half-Heusler titanium cobalt antimonide (TiCoSb) by r²SCAN => Cv (T = 50 K) 12.0 J/(mol K), Cv (T = 100 K) 37.5 J/(mol K), Cv (T = 200 K) 61.2 J/(mol K), Cv (T = 298 K) 68.1 J/(mol K), Cv (T = 600 K) 73.2 J/(mol K), Cv (T = 1000 K) 74.1 J/(mol K)